Calculated properties

KLaO₂ (R-3m) (temperature: 300 K) was studied in DFT-r2SCAN, where its cubic forces at classical thermal displacements percent of harmonic equals 19, its four phonon percent of heat carrying phonons scattering equals 10 and its tunnelling percent of conductivity equals 4.